formula & symmetry & method & remark & bulk over shear modulus & longitudinal sound speed [km/s] & transverse sound speed [km/s] & mean sound speed [km/s] & Debye temperature [K] & minimum lattice thermal conductivity [W/(m K)] \\
\hline
Y3PtGa3Sn2 & P-62m & DFT (r2SCAN) & metallic, and in good metals electrons carry most of the heat & 2.78 & 3.82 & 1.88 & 2.11 & 224 & 0.53 \\
hexagonal C3InNb4 & No. 194 & DFT (r2SCAN) & metallic, and in good metals electrons carry most of the heat & 1.54 & 7.12 & 4.20 & 4.65 & 582 & 1.5 \\
cubic BaCuGe & No. 198 & DFT (r2SCAN) & metallic, and in good metals electrons carry most of the heat & 2.30 & 3.68 & 1.93 & 2.16 & 219 & 0.49 \\
rhombohedral Ba4HfS6 & No. 167 & r2SCAN+rVV10 & - & 1.67 & 4.28 & 2.47 & 2.74 & 268 & 0.55 \\